First-principles data

tetragonal CsNiCuP<sub>2</sub> (No. 129); r2SCAN, from the Fermi surface; average plasma frequency ω<sub>p</sub> 4.35 eV
B1 SnC; r2SCAN+rVV10, from the Fermi surface; average plasma frequency ω<sub>p</sub> 6.53 eV